DFT results

| Formula | Symmetry | Case | Theory | B_0 [GPa] |
|---|---|---|---|---|
| Zn₂MgSe₃ | I4̄m2 | - | PET-OMAD-S (machine-learned potential) | 56 |
| NiBe7C2 | I4/mmm | - | DFT-r2SCAN | 185 |
| Al₄PAs₃ | R3m | - | PET-OMat-S (machine-learned potential) | 71 |
| PtIn2 | Fm-3m | no spin | DFT-r2SCAN | 108 |